1. ordered Sn₀.₆Si₀.₂Ge₀.₂ (space group R3m): HISS energy of mixing from Sn3Ge2 and Sn3Si2 in the R3m structure 1.995 meV/atom
2. lithium vanadium oxyphosphate (space group Pnma): r2SCAN+U theoretical least direct gap 1.79 eV
3. ZnTe (100)/SrS₂ (001) interface: r2SCAN+rVV10 with HSE06 band edges valence offset (film less substrate) -0.0833 eV, conduction offset (film less substrate) -0.425 eV
4. Mo₁₅S₁₉ (space group P6₃/m), (101̄0) facet, S (out of MoS) termination above 2 S, 2 Mo (out of 3 Mo), Mo (out of 3 Mo), 2 S, Mo (out of MoS) and 2 S: DFT (r2SCAN) outer atoms move out from slab middle (S) -0.02 Å
5. Sr₂ZrTaO₆ (space group C2/m): DFT (r2SCAN) formation energy -3.35 eV per atom
6. ordered Al₀.₂₅In₀.₇₅P₀.₇₅Sb₀.₂₅ (space group Pm), uniaxial [100] strain of -2.4%: DFT (PBEsol) energy relative to the unstrained cell 2.500 meV/atom, uniaxial stress, positive in tension -1.243 GPa
7. kesterite silver zinc tin sulfide: SevenNet-0 (machine-learned potential) volume 23.7 Å³ per atom
8. Mg₈InBi₆ (space group R3̄): r2SCAN+rVV10 interband ε2 (0.5 eV) 8.1, interband ε2 (0.75 eV) 4.1, interband ε2 (1 eV) 5.2, interband ε2 (1.25 eV) 11, interband ε2 (1.5 eV) 11, interband ε2 (2 eV) 14